Computed values

ZnTiN$_2$ (zinc titanium nitride) in I$\bar{4}$2d
functional: DFT (PBEsol)
remark: without LO-TO splitting
highest-frequency Γ mode without LO–TO splitting: 759 cm-1

C24H16N2 in P-1
functional: r2SCAN+rVV10
hull distance: 227 meV per atom
cohesive energy: 5.44 eV/atom
density ρ: 1.36 g/cm3

CrMn$_2$AlB$_4$ (chromium manganese aluminum boride) in Pmmm
functional: MACE-MPA-0 (machine-learned potential)
lowest q = 0 optical phonon frequency ν$_{opt}$ (minus sign if imaginary): 143.7 cm-1

Ga$_3$SiCN$_3$ in Pm
functional: DFT (r2SCAN)
hull distance: 52 meV per atom
cohesive energy: 4.99 eV/atom
density ρ: 5.48 g/cm3

RbAgFe2Cl8 in C2/m
functional: r2SCAN+U+rVV10
m$_e$* (DOS): 16 m_e
CB effective density of states at room temperature: 1.6e+21 per cm³
gap to the next-higher conduction band in the same spin channel: 0.01 eV
hole effective mass m$_p$*: 13 m_e
valence band DOS mass: 8.5 m_e
effective density of states for holes at room temperature: 6.2e+20 per cm³

La6YAg2 in C2/m
functional: DFT (r2SCAN)
modulus of rigidity (G): 16.4 GPa
E-modulus: 42.4 GPa
Poisson's coefficient ν: 0.29
density ρ: 6.42 g/cm3
bulk modulus B: 33.7 GPa
universal elastic anisotropy index: 0.12

intermetallic NbVCo$_2$ in P4/mmm
functional: DFT (r2SCAN)
interband imaginary permittivity ε″ at 0.5 eV: 61
interband imaginary permittivity ε″ at 0.75 eV: 35
interband imaginary permittivity ε″ at 1 eV: 25
interband imaginary permittivity ε″ at 1.25 eV: 21
interband imaginary permittivity ε″ at 1.5 eV: 22
interband imaginary permittivity ε″ at 2 eV: 24

AuRhF$_6$ (gold rhodium fluoride) in R$\bar{3}$, at a temperature of 300 K
functional: DFT (r2SCAN)
κ$_L$ along a in a single 100 nm grain: 4.1 W m⁻¹ K⁻¹
intragranular κ$_{lat}$ along the b axis (grain size 100 nm): 4.1 W m⁻¹ K⁻¹
lattice contribution to the thermal conductivity along c within one grain of size 100 nm: 5.7 W m⁻¹ K⁻¹

Cu$_3$Ba$_2$Se$_2$Te$_2$ in I4/mmm
functional: hybrid DFT (HSE06)
remark: doubtful: it includes the strain energy of another functional's geometry
E$_{form}$: -0.86 eV/atom

VS$_2$/1L ZrSe$_2$ contact
functional: r2SCAN+rVV10
work of separation without relaxation: 0.278 J m⁻²
out-of-plane spacing between the 2D layer and the electrode: 3.29 angstrom
contact work function: 5.68 eV
E$_{vac}$(with sheet) − E$_{vac}$(without sheet): -0.113 eV

Rb$_2$SICl$_3$Br$_2$ in Fmm2
functional: DD-r2SCANH
computed electronic band gap: 2.85 eV

RbHS in Cmcm
functional: DFT (r2SCAN)
low-frequency dielectric constant: 5.7

intermetallic La$_3$Ni$_4$Ga$_2$ in C2/m, substitutional Al impurity at the Ga site (Al$_\text{Ga}$), 1 out of 6
functional: r2SCAN+SOC
substitution energy: 0.13 eV

CaPtSi (calcium platinum silicide) in P2$_1$3
functional: DFT (r2SCAN)
E$_{form}$: -1.07 eV/atom

BaGaF$_5$ (barium gallium fluoride) in P2$_1$2$_1$2$_1$
functional: DFT (r2SCAN)
elastic tensor component C$_{44}$: 24.8 GPa
elastic tensor component C$_{55}$: 24.5 GPa
elastic tensor component C$_{66}$: 40.3 GPa

monolayer SnSe2 on ZrN(100)
functional: r2SCAN+rVV10 with HSE06 band edges
remark: the sheet didn't stay whole; this method failed a lab check: a barrier's change between two contacts, against spectra
Schottky barrier height for electrons: -0.0298 eV
Schottky barrier height for holes: 1.46 eV